Simulation summary

orthorhombic Ca2 O4 Si1 in Pna2$_{1}$ by r²SCAN -> unit cell volume 361.5 Å³, number of formula units Z 4, volume per atom 12.91 Å³